r2SCAN+rVV10 run on FeSn(0001) (P6/mmm)/GaN(10-10) (P6_3mc) (remark: this method failed a lab check: work of separation) finished: work of separation = 2.09 J/m²